Calculated properties

Ca5AuGa2 in I4/mcm by r2SCAN => G-modulus 7.3 GPa, Young's modulus 20.5 GPa, Poisson's ratio σ 0.40, ρ_calc 3.91 g/cc, bulk modulus −V(∂P/∂V) 35.6 GPa, AU 13
C4H12CaO10 in P-1 by r2SCAN+rVV10 => G-modulus 12.1 GPa, Young's modulus 32.8 GPa, Poisson's ratio σ 0.36, ρ_calc 1.87 g/cc, bulk modulus −V(∂P/∂V) 34.7 GPa, AU 3.5
BaYAgO3 in P2_1/m by r2SCAN => G-modulus 20.7 GPa, Young's modulus 57.8 GPa, Poisson's ratio σ 0.39, ρ_calc 5.70 g/cc, bulk modulus −V(∂P/∂V) 89.0 GPa, AU 1.9
Ga2SiF6 in Pnnm by r2SCAN => G-modulus 5.8 GPa, Young's modulus 15.4 GPa, Poisson's ratio σ 0.32, ρ_calc 3.05 g/cc, bulk modulus −V(∂P/∂V) 13.1 GPa, AU 1.2
BiGa2S4 in P4/nnc by r2SCAN => G-modulus 20 GPa, Young's modulus 47 GPa
CaMnTe2 in P-3m1 by r2SCAN+rVV10 => G-modulus 27.2 GPa, Young's modulus 68.7 GPa, Poisson's ratio σ 0.26, ρ_calc 5.16 g/cc, bulk modulus −V(∂P/∂V) 48.3 GPa, AU 0.53
ordered Ta0.5Nb0.5Pt in Cmmm by r2SCAN => G-modulus 127 GPa, Young's modulus 327 GPa, Poisson's ratio σ 0.29, ρ_calc 17.1 g/cc, bulk modulus −V(∂P/∂V) 258 GPa, AU 1.1
L10 CoPt in P4/mmm by r2SCAN => G-modulus 98 GPa, Young's modulus 258 GPa [expt.: CoPt (phase not stated): Young's modulus 196.13 GPa (tempered after quenching, partly ordered)]
ScHfPtZn in F-43m by r2SCAN => G-modulus 42.2 GPa, Young's modulus 115 GPa, Poisson's ratio σ 0.36, ρ_calc 11.1 g/cc, bulk modulus −V(∂P/∂V) 136 GPa, AU 0.55
RbAgSe in P63/mmc by r2SCAN+rVV10 => G-modulus 19.2 GPa, Young's modulus 48.3 GPa, Poisson's ratio σ 0.26, ρ_calc 5.23 g/cc, bulk modulus −V(∂P/∂V) 29.4 GPa, AU 0.61
Y2Pd7Al12 in P-6 by r2SCAN => G-modulus 51 GPa, Young's modulus 135 GPa
ThPSe in P4/nmm by r2SCAN => G-modulus 44.3 GPa, Young's modulus 115 GPa, Poisson's ratio σ 0.30, ρ_calc 8.07 g/cc, bulk modulus −V(∂P/∂V) 94.0 GPa, AU 0.08
C6H21BN3P in Cc by r2SCAN+rVV10 => G-modulus 4.9 GPa, Young's modulus 12.7 GPa, Poisson's ratio σ 0.29, ρ_calc 1.14 g/cc, bulk modulus −V(∂P/∂V) 10.1 GPa, AU 1.3
CaPd(PO4)2 in P-3 by r2SCAN => G-modulus 40.9 GPa, Young's modulus 103 GPa, Poisson's ratio σ 0.26, ρ_calc 4.07 g/cc, bulk modulus −V(∂P/∂V) 72.1 GPa, AU 0.34
Na5YO4 in Immm by r2SCAN+rVV10 => G-modulus 40 GPa, Young's modulus 99 GPa
SrCa2MgF8 in P2/m by r2SCAN => G-modulus 33.9 GPa, Young's modulus 89.5 GPa, Poisson's ratio σ 0.32, ρ_calc 3.58 g/cc, bulk modulus −V(∂P/∂V) 82.9 GPa, AU 1.0
Mg4ZnIn5 in P-1 by r2SCAN => G-modulus 15.9 GPa, Young's modulus 42.9 GPa, Poisson's ratio σ 0.35, ρ_calc 5.50 g/cc, bulk modulus −V(∂P/∂V) 48.4 GPa, AU 0.41
HfTa2 in P6_3/mmc by r2SCAN => G-modulus 30.9 GPa, Young's modulus 87.3 GPa, Poisson's ratio σ 0.41, ρ_calc 15.2 g/cc, bulk modulus −V(∂P/∂V) 163 GPa, AU 0.38
Hf2TaO2N3 in Cmcm by r2SCAN => G-modulus 92 GPa, Young's modulus 242 GPa
BaLa2MnS5 in I4/mcm by r2SCAN => G-modulus 31.7 GPa, Young's modulus 80.8 GPa, Poisson's ratio σ 0.27, ρ_calc 4.71 g/cc, bulk modulus −V(∂P/∂V) 59.2 GPa, AU 0.05
RbCu2I3 in Cmcm by r2SCAN+rVV10 => G-modulus 8.4 GPa, Young's modulus 21.7 GPa, Poisson's ratio σ 0.30, ρ_calc 4.97 g/cc, bulk modulus −V(∂P/∂V) 16.0 GPa, AU 1.8
ordered Hf0.25Ti0.75Ru in Pmmm by r2SCAN => G-modulus 114 GPa, Young's modulus 292 GPa, Poisson's ratio σ 0.28, ρ_calc 10 g/cc, bulk modulus −V(∂P/∂V) 222 GPa, AU 0.36
antiperovskite Y3TlC by r2SCAN => G-modulus 71 GPa, Young's modulus 165 GPa
CuAl3As2Se2 in P-4m2 by r2SCAN => G-modulus 37 GPa, Young's modulus 95 GPa